crystal	space group	system	theory	result	experiment
thallium bismuth sulfide	R-3m	on the r2SCAN+rVV10 structure	G0W0@r2SCAN	theoretical band-gap energy 0.93 eV	band gap 0.4 eV
Ba3CuAg	C2/m	-	r2SCAN+rVV10	total magnetic moment per atom 0.05 Bohr magnetons per atom	-
Pd6PtAu2	C2/m	-	DFT-r2SCAN	shear modulus G 50.7 GPa; Young modulus 139 GPa; ν 0.37; crystallographic density Dx 14.6 g/cm^3; bulk modulus (K) 185 GPa; universal anisotropy factor AU 0.91	-
Au2P2S6	C2/m	-	DFT-HSE06	theoretical Eg (1L) 0.12 eV	-